{"formula": "CdNa₄P₂", "sg": "#166", "xc": "DFT-r2SCAN", "energy of formation [eV per atom]": -0.46}
{"formula": "La3Cu2Ag4", "sg": "C2/m", "xc": "DFT-r2SCAN", "energy of formation [eV per atom]": -0.24}
{"formula": "CdKRbO₂", "sg": "#107", "xc": "DFT-r2SCAN", "energy of formation [eV per atom]": -1.21}
{"formula": "bcc Sn", "sg": "Im-3m", "case": "no spin", "xc": "DFT-r2SCAN", "energy of formation [eV per atom]": 0.25, "measured": "Sn (grey, Fd-3m): formation enthalpy -2.1 kJ/mol, or -0.0218 eV/atom (298 K)"}
{"formula": "Ir₄Ba₅As₄Br₂F₄", "sg": "#139", "xc": "r2SCAN+rVV10", "energy of formation [eV per atom]": -2.14}
{"formula": "Ga₂CdPt₂", "sg": "#164", "xc": "DFT-PBEsol", "energy of formation [eV per atom]": -0.47}
{"formula": "HgRbClF₂", "sg": "#123", "xc": "DFT-r2SCAN", "energy of formation [eV per atom]": -1.87}
{"formula": "WIr₂O₆", "sg": "#136", "xc": "B3LYP", "energy of formation [eV per atom]": -1.43}